Computed values

| compound | space group | theory | specific heat at constant volume at 298 K [J g⁻¹ K⁻¹] |
|---|---|---|---|
| Ag<sub>5</sub>PS<sub>4</sub>Cl<sub>2</sub> | Amm2, no. 38 | DFT-r2SCAN | 0.359 |
| CuFeV<sub>4</sub>O<sub>12</sub> | C2, no. 5 | r²SCAN+U | 0.643 |
| MgZn<sub>2</sub>P<sub>2</sub> | P-3m1, no. 164 | DFT-r2SCAN | 0.528 |
| Eu(SeO<sub>3</sub>)Cl | Pnma, no. 62 | DFT-r2SCAN | 0.390 |
| Ba<sub>4</sub>Ga<sub>2</sub>Te<sub>2</sub>S<sub>5</sub> | P4/mbm, no. 127 | r²SCAN+rVV10 | 0.278 |
| La2(CN2)3 | C2/m | DFT-r2SCAN | 0.463 |
| neodymium metaphosphate | C222<sub>1</sub>, no. 20 | DFT-r2SCAN | 0.538 |
| Ba<sub>2</sub>CaCu<sub>2</sub>ZnO<sub>6</sub> | P4/mmm, no. 123 | DFT-r2SCAN | 0.421 |
| RhYF6 | R-3, No. 148 | DFT-r2SCAN | 0.543 |
| Tl<sub>3</sub>NbSe<sub>4</sub> | I-43m, no. 217 | r²SCAN+rVV10 | 0.189 |
| Co<sub>3</sub>B<sub>7</sub>O<sub>13</sub>I | R3c, no. 161 | r²SCAN+U | 0.556 |
| SrB2S4 | P21/c | DFT-r2SCAN | 0.565 |
| silver sulfide | P2<sub>1</sub>2<sub>1</sub>2, no. 18 | r²SCAN+rVV10 | 0.288 |
| kesterite Ag<sub>2</sub>ZnSnTe<sub>4</sub> | - | r²SCAN+rVV10 | 0.213 |
| CaSbAsO6 | P-31c | DFT-r2SCAN | 0.480 |
| ScGaO<sub>3</sub> | P6<sub>3</sub>cm, no. 185 | DFT-r2SCAN | 0.573 |
| CaPO3F·2H2O | P-1 | r²SCAN+rVV10 | 0.976 |
| RbPbIO<sub>6</sub> | P6<sub>3</sub>22, no. 182 | DFT-r2SCAN | 0.335 |
| Cu<sub>2</sub>HgSiS<sub>4</sub> | I-42m, no. 121 | DFT-r2SCAN | 0.366 |
| triclinic copper tungstate | - | DFT-r2SCAN | 0.355 |
| silver monofluorophosphate | C2/c, no. 15 | DFT-r2SCAN | 0.420 |
| Gd<sub>2</sub>MoO<sub>6</sub> | C2/c, no. 15 | DFT-r2SCAN | 0.343 |
| cubic perovskite cesium calcium fluoride | - | DFT-r2SCAN | 0.496 |
| La<sub>3</sub>ONSe<sub>2</sub> | C2/m, no. 12 | DFT-r2SCAN | 0.262 |
| ordered SrTe<sub>0.2</sub>Se<sub>0.8</sub> | I4/m, no. 87 | r²SCAN+rVV10 | 0.275 |
| Ca2SnO4 | Pbam | DFT-r2SCAN | 0.528 |
| ErCuS<sub>2</sub> | Pnma, no. 62 | DFT-r2SCAN | 0.314 |
| Bi<sub>2</sub>GeO<sub>5</sub> | Cm, no. 8 | DFT-r2SCAN | 0.276 |
| Ca<sub>5</sub>N<sub>2</sub>Se<sub>2</sub> | C2/m, no. 12 | DFT-r2SCAN | 0.525 |
| K3Tm(PO4)2 | P21/m | DFT-r2SCAN | 0.528 |
| MgFeP<sub>4</sub>O<sub>12</sub> | C2/c, no. 15 | r²SCAN+U | 0.712 |
| CdGaSbS | R3m, no. 160 | r²SCAN+rVV10 | 0.279 |